DFT results

ZnMoO4 (C2/c), holes | r2SCAN+SOC | maximum S²σ/τ at 300 K 15 ×10¹⁰ W/(m K² s) | maximum S²σ/τ at 600 K 33 ×10¹⁰ W/(m K² s) | maximum S²σ/τ at 900 K 38 ×10¹⁰ W/(m K² s)